DFT results

formula  symmetry  method  result
AuSr₂As  Fm3̄m, no. 225  TM  unit cell volume (16 atoms) 430.8 Å³
HfTa2Si3C6  P3m1  PET-OMAD-S (machine-learned potential)  unit cell volume 149.6 Å³; number of formula units Z 1; volume per atom 12.47 Å³
barium zinc oxysulfide (BaZnOS)  P3m1, no. 156  DFT (r2SCAN)  unit cell volume 85.72 Å³; number of formula units Z 1; volume per atom 21.43 Å³
AuBaSe₂  P4mm, no. 99  r2SCAN+rVV10  unit cell volume (Z = 1) 113.5 Å³
AlCuAs₄  Pc, no. 7  hybrid DFT (HSE06)  unit cell volume 274.1 Å³; number of atoms in the cell 12
TaB₃  C2/m, no. 12  DFT (r2SCAN)  unit cell volume (Z = 4) 157.3 Å³; volume per atom 9.829 Å³
YCaNaF₆  P3, no. 143  HISS  unit cell volume 109.5 Å³; number of formula units Z 1; volume per atom 12.17 Å³
SrBaH4  P4/mmm  DFT (PBEsol)  unit cell volume 110.1 Å³; number of formula units Z 1